Computed values

MS2 gives Ge3Si2C3 [Fmm2] a unit-cell volume of 429.6 Å³ and a number of formula units Z of 4. EAM (force field) predicts that isoferroplatinum (FePt3) (remark: not the ground state) has a unit cell volume of 55.68 Å³ and a number of formula units Z of 1. PET-MAD-S 1.6 (machine-learned potential) predicts that Pb4GeTe5 [I4, no. 79] has a unit cell volume (20 atoms) of 676.9 Å³. GGA-PBEsol predicts that LiYOSe [R3m, no. 160] has a conventional cell volume (hexagonal axes) of 202.4 Å³ and a number of atoms in the cell of 12.